Computed values

Q: What does PBEsol give for Zr₃Ru₂Pt (P4/mmm, #123)?
A: The unit cell volume (6 atoms) is 104.0 Å³ and the volume per atom is 17.33 Å³.

Q: What does PBEsol give for CsLiTeO4 (F-43m)?
A: The unit cell volume is 619.4 Å³ and the number of formula units Z is 4.

Task: estimate the PBEsol result for Co₄CuPt₃Ni₆ (P1, #1).
Answer: unit cell volume 162.3 Å³, number of atoms in the cell 14 and volume per atom 11.59 Å³

Q: What does r2SCAN give for Ba₂SnMo₂N₄ (P1̄, #2)?
A: The unit cell volume (Z = 4) is 848.2 Å³.

Task: estimate the r2SCAN result for Co5Pt4H (I-4m2).
Answer: unit cell volume (20 atoms) 241.6 Å³ and volume per atom 12.08 Å³

Task: estimate the r2SCAN result for YHf2Al4 (I4/mmm).
Answer: unit cell volume 280.9 Å³, number of formula units Z 2 and volume per atom 20.06 Å³

Q: What does rev-vdW-DF2 give for AlGeSe₃ (R3̄, #148)?
A: The unit cell volume (hexagonal axes) is 701.1 Å³ and the number of formula units Z is 6.

Task: estimate the PBEsol result for InGa₂As₃ (P3m1, #156).
Answer: unit cell volume (6 atoms) 147.2 Å³

Task: estimate the PBE result for Ti3CrFe4S8 (P-3m1).
Answer: unit cell volume 232.5 Å³ and number of atoms in the cell 16

Q: What does r2SCAN give for Sc₃Cu₃SiGe₂ (P6̄2m, #189)?
A: The unit cell volume is 142.5 Å³ and the number of formula units Z is 1.

Task: estimate the r2SCAN result for Li4Ca4Si2S5 (R-3m).
Answer: unit cell volume (hexagonal axes) 880.6 Å³ and number of formula units Z 3

Task: estimate the HSE06 result for TiTaN3 (Pnma).
Answer: unit cell volume 190.0 Å³ and number of formula units Z 4